Calculated properties

1. FrBaF3 (R3c): r2SCAN+SOC unit cell volume (hexagonal axes, Z = 6) 759.9 Å³
2. CoPdB2 (#38): rMS-RPBEl volume of the conventional unit cell 72.15 Å³, number of atoms in the cell 8
3. SiC (silicon carbide) (#44): PET-MAD-S 1.6 (machine-learned potential) conventional cell volume (Z = 10) 212.2 Å³
4. ZrSi7C8 (#156): GFN1-xTB (tight binding) volume of the unit cell 191.4 Å³, number of formula units Z 1
5. CsScIr5Si2 (#123): r2SCAN meta-GGA conventional cell volume (9 atoms) 179.8 Å³, volume per atom 19.98 Å³
6. Rb3NiNp2O9 (#164): r2SCAN+U volume of the unit cell 219.0 Å³, number of atoms in the cell 15, volume per atom 14.60 Å³
7. NbRh2Zn (I4/mmm): r2SCAN meta-GGA unit cell volume 116.5 Å³, number of atoms in the cell 8
8. Ca2Ir3Rh (#166): OFR2 cell volume V (hexagonal axes, Z = 3) 315.3 Å³, volume per atom 17.52 Å³
9. ZrSnGeSiO8 (#6): rigid-ion Morse (force field) volume of the conventional unit cell (12 atoms) 126.9 Å³, volume per atom 10.57 Å³
10. HfMoCN (P3m1): MACE-MPA-0 (machine-learned potential) cell volume V (Z = 1) 45.88 Å³
11. GaAl4N5 (#160): DFT (PBE) conventional cell volume (hexagonal axes) 327.1 Å³, number of formula units Z 3
12. Ca3NF3 (#11): SevenNet-0 (machine-learned potential) volume of the unit cell 219.1 Å³, number of formula units Z 2